Simulation summary

Crystal & Space group & Case & Theory & Result \\
\hline
MgInAlO$_{4}$ & P4$_{1}$22, tetragonal & 300 K & r²SCAN & frequency below which heat is carried in 100 nm grains (50%) 100 cm-1; frequency below which heat is carried in 100 nm grains (90%) 266 cm-1 \\
SrCaZnSbP & Cmc2$_{1}$, orthorhombic & 300 K & r2SCAN+rVV10 & frequency below which heat is carried in 100 nm grains (50%) 54 cm-1; frequency below which heat is carried in 100 nm grains (90%) 152 cm-1 \\
CuCd$_{2}$GaS$_{4}$ & Cm, monoclinic & 300 K & r²SCAN & frequency below which heat is carried in 100 nm grains (50%) 41 cm-1; frequency below which heat is carried in 100 nm grains (90%) 102 cm-1 \\
CuB2S4O16 & P-1 & 300 K & r²SCAN & frequency below which heat is carried in 100 nm grains (50%) 66 cm-1 \\
Mg$_{2}$NiO$_{3}$ & C2/m, monoclinic & 600 K & r2SCAN+U & frequency below which heat is carried in 100 nm grains (50%) 149 cm-1; frequency below which heat is carried in 100 nm grains (90%) 390 cm-1 \\
Cu$_{2}$FeSiSe$_{4}$ & I-42m, tetragonal & 600 K & r²SCAN & frequency below which heat is carried in 100 nm grains (50%) 43 cm-1; frequency below which heat is carried in 100 nm grains (90%) 103 cm-1 \\
Cs2RbV3F12 & P-1 & at 300 K & r2SCAN+U & frequency below which heat is carried in 100 nm grains (50%) 105 cm-1; frequency below which heat is carried in 100 nm grains (90%) 414 cm-1 \\
SrSe2O5 & P-1 & at 300 K & r²SCAN & frequency below which heat is carried in 100 nm grains (50%) 38 cm-1; frequency below which heat is carried in 100 nm grains (90%) 142 cm-1 \\
Mg$_{2}$Sn$_{3}$O$_{8}$ & C2/m, monoclinic & 300 K & r²SCAN & frequency below which heat is carried in 100 nm grains (50%) 86 cm-1; frequency below which heat is carried in 100 nm grains (90%) 237 cm-1 \\
TbSF & P4/nmm, tetragonal & 300 K & r²SCAN & frequency below which heat is carried in 100 nm grains (50%) 83 cm-1; frequency below which heat is carried in 100 nm grains (90%) 245 cm-1 \\
ErCrO3 & Pnma & at 300 K & r2SCAN+U & frequency below which heat is carried in 100 nm grains (50%) 78 cm-1; frequency below which heat is carried in 100 nm grains (90%) 304 cm-1 \\
Sr$_{6}$TeSe$_{3}$S$_{2}$ & C2/m, monoclinic & 300 K & r2SCAN+rVV10 & frequency below which heat is carried in 100 nm grains (50%) 63 cm-1; frequency below which heat is carried in 100 nm grains (90%) 117 cm-1 \\
BaP$_{15}$ & P-1, triclinic & 600 K & r2SCAN+rVV10 & frequency below which heat is carried in 100 nm grains (50%) 53 cm-1; frequency below which heat is carried in 100 nm grains (90%) 181 cm-1 \\
HfSnO$_{4}$ & I4$_{1}$md, tetragonal & 600 K & r²SCAN & frequency below which heat is carried in 100 nm grains (50%) 105 cm-1; frequency below which heat is carried in 100 nm grains (90%) 266 cm-1 \\
Ag$_{2}$MgSnTe$_{4}$ & I-4, tetragonal & 300 K & r2SCAN+rVV10 & frequency below which heat is carried in 100 nm grains (50%) 25 cm-1; frequency below which heat is carried in 100 nm grains (90%) 68 cm-1 \\
Zn$_{3}$Mn$_{9}$O$_{16}$ & P-4m2, tetragonal & 600 K & r2SCAN+U & frequency below which heat is carried in 100 nm grains (50%) 87 cm-1; frequency below which heat is carried in 100 nm grains (90%) 336 cm-1 \\
magnesium metaborate (MgB$_{2}$O$_{4}$) & C2/c, monoclinic & 300 K & r²SCAN & frequency below which heat is carried in 100 nm grains (50%) 189 cm-1; frequency below which heat is carried in 100 nm grains (90%) 469 cm-1 \\
CuPdTeO$_{6}$ & C2/c, monoclinic & 300 K & r²SCAN & frequency below which heat is carried in 100 nm grains (50%) 88 cm-1; frequency below which heat is carried in 100 nm grains (90%) 234 cm-1 \\
ScAlCr$_{2}$O$_{6}$ & R3, rhombohedral & 600 K & r2SCAN+U & frequency below which heat is carried in 100 nm grains (50%) 133 cm-1; frequency below which heat is carried in 100 nm grains (90%) 311 cm-1 \\
trinickel diborate kotoite & - & 300 K & r2SCAN+U & frequency below which heat is carried in 100 nm grains (50%) 107 cm-1; frequency below which heat is carried in 100 nm grains (90%) 240 cm-1 \\
SrSnTeO6 & P312 & at 300 K & r²SCAN & frequency below which heat is carried in 100 nm grains (50%) 79 cm-1; frequency below which heat is carried in 100 nm grains (90%) 209 cm-1 \\
Y4MnOSe6 & P63mc & at 300 K & r²SCAN & frequency below which heat is carried in 100 nm grains (50%) 70 cm-1; frequency below which heat is carried in 100 nm grains (90%) 173 cm-1 \\
ThAg$_{2}$P$_{2}$ & P-3m1, trigonal & 600 K & r²SCAN & frequency below which heat is carried in 100 nm grains (50%) 49 cm-1; frequency below which heat is carried in 100 nm grains (90%) 116 cm-1 \\
Ba$_{2}$NdRuO$_{6}$ & C2/m, monoclinic & 300 K & r²SCAN & frequency below which heat is carried in 100 nm grains (50%) 116 cm-1; frequency below which heat is carried in 100 nm grains (90%) 336 cm-1 \\
rubidium monouranate (Rb$_{2}$UO$_{4}$) & I4/mmm, tetragonal & 600 K & r²SCAN & frequency below which heat is carried in 100 nm grains (50%) 75 cm-1; frequency below which heat is carried in 100 nm grains (90%) 527 cm-1 \\
Ce$_{3}$Cu$_{3}$Sb$_{4}$ & I-43d, cubic & 600 K & r²SCAN & frequency below which heat is carried in 100 nm grains (50%) 48 cm-1; frequency below which heat is carried in 100 nm grains (90%) 117 cm-1 \\
SbOSe & C2 & at 300 K & r2SCAN+rVV10 & frequency below which heat is carried in 100 nm grains (50%) 46 cm-1; frequency below which heat is carried in 100 nm grains (90%) 225 cm-1 \\
MgFe$_{2}$SnO$_{6}$ & R3, rhombohedral & 600 K & r2SCAN+U & frequency below which heat is carried in 100 nm grains (50%) 89 cm-1; frequency below which heat is carried in 100 nm grains (90%) 237 cm-1 \\
La$_{3}$ONS$_{2}$ & C2/m, monoclinic & 300 K & r²SCAN & frequency below which heat is carried in 100 nm grains (50%) 64 cm-1; frequency below which heat is carried in 100 nm grains (90%) 139 cm-1 \\
SrLaAl$_{3}$O$_{7}$ & Cmm2, orthorhombic & 300 K & r²SCAN & frequency below which heat is carried in 100 nm grains (50%) 71 cm-1; frequency below which heat is carried in 100 nm grains (90%) 404 cm-1 \\
BaGa$_{2}$SiS$_{6}$ & P1, triclinic & 600 K & r²SCAN & frequency below which heat is carried in 100 nm grains (50%) 37 cm-1; frequency below which heat is carried in 100 nm grains (90%) 217 cm-1 \\
ordered CuAlTe$_{0.5}$S$_{1.5}$ & C2, monoclinic & 600 K & r²SCAN & frequency below which heat is carried in 100 nm grains (50%) 44 cm-1; frequency below which heat is carried in 100 nm grains (90%) 82 cm-1 \\